Simulation summary

compound	symmetry	theory	result	experiment
AmBa2K3O6	C2/m, monoclinic	DFT-HSE06	calculated min. direct gap 2.74 eV	-
AtBaF	P4/nmm, tetragonal	r2SCAN shifted to the HSE06 gap with spin–orbit coupling	direct-transition absorption onset at α = 1 × 10⁴ cm⁻¹ 4.01 eV; calculated absorption edge offset above Eg 0.30 eV; direct-transition absorption onset at α = 10 × 10⁴ cm⁻¹ 4.69 eV; absorption coefficient at 589 nm from direct transitions 0.00 per μm; limiting efficiency of a 0.5-micrometre-thick solar cell based on the direct absorption spectrum 0.1 %	-
Cs2MnO4Rb	Imm2, orthorhombic	r2SCAN+U	elastic constant C11 43.2 GPa; elastic constant C12 18.7 GPa; elastic constant C13 11.4 GPa; elastic constant C22 47.8 GPa; elastic constant C23 19.2 GPa; elastic constant C33 38.7 GPa	-
ordered Ba0.5Sr0.5La2BeO5	P2_1, monoclinic	DFT-HSE06	calculated VBM–CBM gap 5.29 eV	-
chalcopyrite AgGaSe2	-	DFT-r2SCAN	static dielectric constant 10.6	static permittivity 9.05 (in the basal plane, 300 K, infrared)
Co3Ga8Pt2	Cmmm, orthorhombic	DFT-r2SCAN	bulk modulus under hydrostatic loading 141 GPa	-
Br6GaHfLi	P-31c, trigonal	r2SCAN+rVV10	electron density-of-states effective mass 2.1 m_e; conduction-band effective DOS at room temperature 7.5e+19 cm^-3; splitting between the lowest and second-lowest conduction bands 0.21 eV; hole effective mass mh* 0.65 m_e; mh* (DOS) 0.62 m_e; NV (300 K) 1.2e+19 cm^-3	-
RbLaUS4	Imma	r2SCAN+rVV10	modulus of the U atomic spin moment with SO coupling 1.82 μB	-
Hf6TeSe3	Amm2	r2SCAN+D3(BJ)	N(E) within ~0.4 eV of EF 0.355 states/eV per atom; maximum phonon frequency at Γ (simulation cell) 210.9 cm-1; E_mix (ref. Hf3Te2 and Hf3Se2, both I4/mmm) 8.574 meV per atom	-
AgS12Ti6	C2/m, monoclinic	DFT-r2SCAN	plasma energy ħω_p 1.78 eV; root-mean-square Fermi velocity 2.56 ×10⁵ m/s; ρλ 42.3 ×10⁻¹⁶ Ω m²; lowest plasma frequency ωp 1.04 eV; Drude plasma energy (maximum over directions) 2.09 eV; ρ × λ (best axis) 32.4 ×10⁻¹⁶ Ω m²	-
F8FeNa2Tc	Cmmm, orthorhombic	DFT-HSE06	calculated VBM–CBM gap 2.22 eV	-
AlMg2Sc3	P4/mmm, tetragonal	DFT-r2SCAN	slope of ln(magnetic moment) vs. ln(volume) 0.59; bulk modulus under hydrostatic loading 59.1 GPa	-